Simulation summary

| crystal | symmetry | method | result |
|---|---|---|---|
| AgAuAl | No. 38 | PET-OMat-S (machine-learned potential) | unit-cell volume (24 atoms) 403.0 Å³ |
| EuNiSn2 | Cmcm | r²SCAN | cell volume 362.7 Å³; number of formula units Z 4 |
| NaAg4Br5 | No. 139 | r²SCAN | volume of the unit cell (Z = 2) 490.5 Å³ |
| Co2NiSi6 | No. 139 | PET-OMat-S (machine-learned potential) | volume of the unit cell (18 atoms) 231.8 Å³; volume per atom 12.88 Å³ |
| PtSe2I6 | No. 2 | rVV10 | volume of the unit cell 328.8 Å³; number of atoms in the cell 9 |
| Pt4Pd3NiSi8 | No. 6 | r²SCAN | volume of the conventional unit cell 233.7 Å³; number of formula units Z 1 |
| α-zirconium | - | LDA | volume of the unit cell (2 atoms) 43.81 Å³ |
| Tb2SnTe | No. 166 | HSE06 | unit cell volume (hexagonal axes) 362.3 Å³; number of formula units Z 3; volume per atom 30.19 Å³ |
| Sr2PbO3 | Immm | r²SCAN | volume of the conventional unit cell 210.5 Å³; number of formula units Z 2 |
| CsMoIn2F6 | Fm-3m | r²SCAN | cell volume 873.3 Å³; number of atoms in the cell 40 |
| HfPbGeSiO8 | No. 3 | PBE | unit-cell volume 131.9 Å³; number of atoms in the cell 12; volume per atom 10.99 Å³ |
| Y5Sn4 | No. 193 | r²SCAN | conventional cell volume 497.3 Å³; number of formula units Z 2 |